Computed values

Ag5Mg3F12 (silver magnesium fluoride) in No. 189; HSE06; computed gap of one spin: 3.96 eV
Heusler Co2FeGe; HSE06; computed gap of one spin: 1.87 eV
Sr2ZnNbO6 (strontium zinc niobium oxide) in No. 148; HSE06; computed gap of one spin: 5.50 eV
Ba2ZrIrO6 (barium zirconium iridium oxide) in No. 225; HSE06; computed gap of one spin: 3.89 eV
Cs3Pu3SbS8 in R-3m; HSE06; computed gap of one spin: 2.86 eV
Pa3UO8 (protactinium uranium oxide) in No. 166; HSE06; computed gap of one spin: 5.86 eV
K2YF6 (potassium yttrium fluoride) in No. 189; HSE06; computed gap of one spin: 10.04 eV
Bi3CuO6 (bismuth copper oxide) in No. 36; HSE06; computed gap of one spin: 1.74 eV